According to r²SCAN, Sc23SnSe24S24 (P1) has a mean atomic volume of 21.6 A^3/atom. According to PBEsol, hexagonal Nb2CrFe3 intermetallic (P63/mmc, no. 194) (-1.2% uniaxial strain along [0001]) has a mean atomic volume of 12.6 A^3/atom. At the r²SCAN level, orthorhombic Ca2Ni2Cd intermetallic (Immm, no. 71) shows a mean atomic volume of 20.5 A^3/atom. At the r²SCAN level, tetragonal tantalum gallium arsenide (TaGaAs) (P4/nmm, no. 129) shows a mean atomic volume of 16.9 A^3/atom. According to r²SCAN, FeNi4 (P4/mmm) has a mean atomic volume of 10.8 A^3/atom. At the r2SCAN+D3(BJ) level, monoclinic TlCl2Br (Cm, no. 8) (at 3 GPa) shows a mean atomic volume of 25.9 A^3/atom. According to HSE06+D3, trigonal Bi3TeSe2 (P-3m1, no. 164) has a mean atomic volume of 29.5 A^3/atom. According to r²SCAN, rocksalt BaO (Fm-3m, no. 225) (+2.4% biaxial strain in the (001) plane) has a mean atomic volume of 22.0 A^3/atom. At the HSEsol level, trigonal TiC2O6 (P-3, no. 147) shows a mean atomic volume of 11.4 A^3/atom. According to r²SCAN, tetragonal Sn5Pd4Fe2Ti2Zr3 (P42/nmc, no. 137) has a mean atomic volume of 19.5 A^3/atom. At the r²SCAN level, monoclinic AgOsP2O8 (C2/m, no. 12) shows a mean atomic volume of 13.4 A^3/atom. According to PBEsol, orthorhombic ordered AlP0.8As0.2 (Imm2, no. 44) has a mean atomic volume of 20.9 A^3/atom.